Computed values

* D03 LaMg<sub>3</sub>(100) on an orthorhombic antiperovskite Ba<sub>3</sub>GeO(010) substrate: r2SCAN+rVV10 (remark: this method failed a lab check: work of separation) W<sub>sep</sub> 1.06 J/m2
* I4/mcm W5Si3(110) on P-3m1 SnSe2(0001): r2SCAN+rVV10 (remark: this method failed a lab check: work of separation) W<sub>sep</sub> 2.74 J/m2
* rhombohedral gallium fluoride (01-12) on a hafnium oxide (001) [Pbca] substrate, fit 2: r2SCAN+rVV10 W<sub>sep</sub> 1.87 J/m2, shortest interatomic distance across the interface 1.90 Å, interface dipole potential 1.64 eV
* tetragonal ditungsten boride (001) on an orthorhombic scandium digermanide (010) substrate: r2SCAN+rVV10 W<sub>sep</sub> 4.88 J/m2, shortest interatomic distance across the interface 2.60 Å, Φ(W<sub>2</sub>B) − Φ(ScGe<sub>2</sub>) 0.143 eV